Calculated properties

formula, symmetry, method, elastic constant C15 [GPa]
BaAl2Ti2O8, P-3, r²SCAN, 4.2